Calculated properties

ordered LiTe<sub>0.5</sub>S<sub>1.5</sub> (space group P2<sub>1</sub>/c, #14) by r²SCAN => energy above hull 0.0 meV/atom, cohesive energy 3.18 eV/atom, density 3.19 g/cm³, formation energy with spin-orbit coupling -0.792 eV/atom
C3H5N2NaO4S (space group P21/c) by r2SCAN+rVV10 => energy above hull 185 meV/atom, cohesive energy 4.47 eV/atom, density 1.96 g/cm³